Crystal & Symmetry & Method & Remark & Calculated direct band gap [eV] \\
\hline
BiSb3Se3Te3 & Cm & HSEsol & doubtful: the step to a band edge, which was taken from another method's bands, may not hold here & 0.194 \\